{"compound": "hexagonal La2Mn12P7", "space_group": "P-6", "method": "r2SCAN", "volume of the conventional unit cell (21 atoms) [Å³]": 316.3, "volume per atom [Å³]": 15.06}
{"compound": "orthorhombic Hf2S", "space_group": "Cmcm", "method": "r2SCAN", "volume of the conventional unit cell (12 atoms) [Å³]": 231.0}
{"compound": "trigonal AlBN2", "space_group": "P3m1", "method": "PET-OMat-S (machine-learned potential)", "volume of the conventional unit cell [Å³]": 33.45, "number of atoms in the cell": 4, "volume per atom [Å³]": 8.363}
{"compound": "monoclinic Ge3Sb2Se3Te3", "space_group": "C2/m", "method": "PBEsol", "volume of the conventional unit cell (22 atoms) [Å³]": 577.7, "volume per atom [Å³]": 26.26}
{"compound": "triclinic BAsF6", "space_group": "P1", "method": "r2SCAN+rVV10", "volume of the conventional unit cell (Z = 1) [Å³]": 105.8, "volume per atom [Å³]": 13.23}
{"compound": "tetragonal La15In4Ga", "space_group": "P4/mmm", "method": "r2SCAN", "volume of the conventional unit cell (20 atoms) [Å³]": 643.6}
{"compound": "Nb3Mo", "space_group": "Immm", "method": "LDA", "volume of the conventional unit cell (8 atoms) [Å³]": 133.1}
{"compound": "orthorhombic AlB2P2As", "space_group": "Imm2", "method": "rSCAN", "volume of the conventional unit cell (12 atoms) [Å³]": 179.6}
{"compound": "La2SiO5", "space_group": "P21/c", "method": "r2SCAN", "volume of the conventional unit cell (Z = 4) [Å³]": 469.4}
{"compound": "hexagonal Sc3RhAl3Sn2", "space_group": "P-62m", "method": "r2SCAN+D3(BJ)", "volume of the conventional unit cell (Z = 1) [Å³]": 172.0}
{"compound": "Li2La2Si2Ge", "space_group": "Cmc21", "method": "PBEsol", "volume of the conventional unit cell [Å³]": 575.5, "number of formula units Z": 4}
{"compound": "MnP-type WP", "space_group": "Pnma", "method": "SCAN+rVV10", "volume of the conventional unit cell (Z = 4) [Å³]": 114.1, "volume per atom [Å³]": 14.26}
{"compound": "monoclinic CrICl2", "space_group": "C2/m", "method": "rev-vdW-DF2", "volume of the conventional unit cell [Å³]": 418.1, "number of atoms in the cell": 16, "volume per atom [Å³]": 26.13}
{"compound": "monoclinic Ca4Pd4LiZn", "space_group": "C2/m", "method": "PBEsol", "volume of the conventional unit cell [Å³]": 416.9, "number of atoms in the cell": 20, "volume per atom [Å³]": 20.84}
{"compound": "rhombohedral NaSr2RbCl6", "space_group": "R3", "method": "PBEsol", "volume of the conventional unit cell (hexagonal axes) [Å³]": 940.1, "number of atoms in the cell": 30, "volume per atom [Å³]": 31.34}
{"compound": "cubic Li2VNbO6", "space_group": "Fm-3m", "method": "SevenNet-0 (machine-learned potential)", "volume of the conventional unit cell [Å³]": 462.0, "number of formula units Z": 4}